Calculated properties

PBE run on FeSbO4 [I41md] finished: cell volume (Z = 4) = 270.8 Å³, volume per atom = 11.28 Å³
PBEsol run on Hf5W4 [I4/mmm] finished: conventional cell volume (18 atoms) = 332.5 Å³
LDA run on RhCu2Al [I4/mmm] finished: unit-cell volume = 97.69 Å³, number of formula units Z = 2
PET-OMAD-S (machine-learned potential) run on LaAg3Si2 [P6/mmm] finished: cell volume (Z = 1) = 113.7 Å³
LDA run on PtS2 [P63mc] finished: conventional cell volume (Z = 2) = 106.6 Å³
PET-OMAD-S (machine-learned potential) run on ZrAl2N [Cmmm] finished: cell volume (8 atoms) = 110.5 Å³, volume per atom = 13.81 Å³
PET-MAD-S 1.6 (machine-learned potential) run on LiGaS2 [P3m1] finished: unit-cell volume = 79.99 Å³, number of formula units Z = 1
r2SCAN run on Ag2SnGeS4 [Pmn21] finished: unit cell volume (16 atoms) = 374.4 Å³
HSE06 run on ZnBeSe2 [I-42d] finished: unit cell volume = 317.8 Å³, number of atoms in the cell = 16
PBE run on BaCu2 [Fd-3m] finished: unit-cell volume = 519.8 Å³, number of atoms in the cell = 24
SCAN run on VMoPtNi [Pmmm] finished: unit cell volume = 52.76 Å³, number of formula units Z = 1
r2SCAN run on BaRhIn3Sn [Pmma] finished: cell volume (12 atoms) = 312.6 Å³
HSE06 run on Pd2PBr [P-4m2] finished: unit cell volume (Z = 1) = 80.60 Å³
r2SCAN run on Li4RhH6 [R-3c] finished: volume of the conventional unit cell (hexagonal axes, Z = 6) = 567.6 Å³
PBEsol run on TiTaO4 [P-4m2] finished: cell volume (Z = 1) = 60.38 Å³, volume per atom = 10.06 Å³
MACE-MPA-0 (machine-learned potential) run on TaAgNiCu [I-4m2] finished: unit cell volume = 115.7 Å³, number of formula units Z = 2